[DFT-HSE06] Rh3Al (space group Pm-3m): cell volume = 54.03 Å³, number of formula units Z = 1
[r²SCAN+rVV10] Li3Cu2Si (space group P-3m1): cell volume (6 atoms) = 75.72 Å³